Calculated properties

- NiAl2S4 (P4122): r2SCAN largest sphere-integrated spin magnetic moment 1.41 Bohr magnetons, energy of the most stable non-altermagnetic spin configuration with respect to the most stable altermagnetic one -28 meV per magnetic atom
- Tl3La3NpS8 (R-3m): r2SCAN+rVV10 largest sphere-integrated spin magnetic moment 2.94 Bohr magnetons